1. TiNiSi (space group F-43m), no spin: DFT-PBE ΔH_f -0.77 eV/atom
2. fcc Pd: DFT (LDA) near-Fermi-level density of states (DOS, window half-width ≈ 0.2 eV) 2.071 states/eV per atom, average v_F 2.995 10⁵ m/s, modulus of rigidity (Hill average) 55.40 GPa, aggregate Young's modulus Y (VRH) 153.8 GPa, c11 268.6 GPa, c12 209.9 GPa; vs lab value: shear modulus = 46.15 GPa (cubic, 298 K), Young's modulus = 121 GPa (fcc, 293 K, dynamic), C11 = 226.1 GPa (single crystal, 300 K), C12 = 174.15 GPa (single crystal, 220 K)
3. MgZnO2 (space group P-6m2): optB88-vdW direction-averaged hole mass m_h (harmonic mean) 1.034 m0
4. CsPd5BiS2 (space group P4/mmm): DFT-r2SCAN ΔH_f -0.52 eV/atom